According to DFT (r2SCAN), CsRbZn8Sb2Te6O32 (space group P-1) has a volume of the conventional unit cell of 658.0 Å³ and a number of atoms in the cell of 50.
At the DFT (r2SCAN) level, ordered CsHg₀.₅Zn₀.₅F₃ (space group #225) shows a volume of the unit cell (40 atoms) of 674.8 Å³.
At the r2SCAN+D4 level, tellurite (O₂Te) shows a unit cell volume (24 atoms) of 370.3 Å³.
At the DFT (r2SCAN) level, TiW2O6 (space group Pbcn) shows a conventional cell volume (Z = 4) of 385.2 Å³.
According to PET-OMAD-S (machine-learned potential), ferroelectric orthorhombic HfO₂ has a volume of the unit cell of 131.1 Å³ and a number of atoms in the cell of 12.
At the hybrid DFT (HSE06) level, C₆Si₂VW₃ (space group #156) shows a unit cell volume (12 atoms) of 139.3 Å³.
At the hybrid DFT (HSE06) level, AsCs₂Rb (space group #225) shows a unit cell volume of 685.8 Å³ and a number of atoms in the cell of 16.
According to r2SCAN+U+rVV10, Br₆InMnTl (space group #163) has a volume of the conventional unit cell (18 atoms) of 590.6 Å³.